DFT results

formula; symmetry; case; method; remark; result; measured
tetragonal Sr2NiPt3Sb4; P-4m2, no. 115; -; r²SCAN; -; "mean Sr Bader volume 19.1 Å3; mean Ni Bader volume 16.8 Å3; mean Pt Bader volume 26.0 Å3; mean Sb Bader volume 23.9 Å3"; -
Re (0001) (P63/mmc)/Ca4Bi2O (001) (I4/mmm); -; -; r2SCAN+rVV10; this method failed a lab check: work of separation; work of separation 1.69 J/m²; -
orthorhombic SrCu4Ag; Cmmm, no. 65; -; r²SCAN; -; "CIELAB lightness 83; CIELAB a* (+ red, − green) 4; b* value 7; chroma in the CIE L*a*b* colour space 8"; -
BeCd2SeTe2; Imm2; (010) surface, 4.3 Å film; HSE06; -; surface ionization potential (IP) 5.4 eV; -
rhombohedral NbSe (niobium monoselenide); R-3m, no. 166; -; r²SCAN; the magnetic order is undecided; magnetization M 0.0 μB/atom; -
LaSBr; P21/c; -; r2SCAN+rVV10; -; "E_above_hull 0.0 meV per atom; cohesive energy of the solid 5.37 eV per atom; ρ 4.72 g/cm³"; LaSBr (CeSI type, orthorhombic, Pbca): density 4.72 g/cm³ (X-ray density)
orthorhombic Mg6NiPt5; Cmmm, no. 65; -; r²SCAN; -; "density of states at the Fermi level with spin-orbit coupling 0.22 per eV per atom; binding energy per atom relative to free atoms (SOC included) 4.13 eV per atom"; -
tetragonal Na5Y4Si4O16F; I-4, no. 82; -; HSE06; -; "computed lowest direct bandgap 6.73 eV; computed E_gap with SO coupling 6.69 eV"; -
tetragonal TiMn2Ga4; I4/mmm, no. 139; -; r²SCAN; metallic, and in good metals electrons carry most of the heat; "ratio of bulk modulus to shear modulus 1.42; longitudinal elastic wave velocity (v_l) 5.03 km s⁻¹; v_t 3.03 km s⁻¹; Debye velocity 3.35 km s⁻¹; Debye temperature T_D 407 K; glass limit of κ_lat 1.0 W/m·K"; -
orthorhombic HfZr14Ta; Amm2, no. 38; -; r²SCAN; -; "average net Bader charge per Hf atom -0.14 e; average net Bader charge per Zr atom 0.15 e; average net Bader charge per Ta atom -1.98 e"; -
trigonal Ba3Sr3Ag4Te14; P-3, no. 147; -; HSE06; -; computed lowest direct bandgap 1.12 eV; -
NaPd4As3; Imm2; -; r²SCAN; -; electronic density of states at the Fermi level N(E_F) 0.44 per eV per atom; -